At the DFT (r2SCAN) level, BaTiO3 (space group C2221) shows a maximum electronic contribution to the Pockels coefficient of 0.21 pm/V.
At the r2SCAN and r2SCAN+rVV10 level, Sb<sub>3</sub>AsS<sub>6</sub> (space group Cmc2<sub>1</sub>) shows a maximum electronic contribution to the Pockels coefficient of 2.60 pm/V.
At the DFT (r2SCAN) level, Mg<sub>3</sub>Sn<sub>2</sub>O<sub>7</sub> (space group Cmc2<sub>1</sub>) shows a maximum electronic contribution to the Pockels coefficient of 0.48 pm/V.